With the Wannier-Mott model (on r²SCAN's masses and permittivity), we obtain for ordered Mg$_{0.125}$Zn$_{0.875}$Se [F$\bar{4}$3m] (remark: by the Wannier-Mott model) a calculated E$_{b}$ of the optical-gap exciton of 0.03 eV.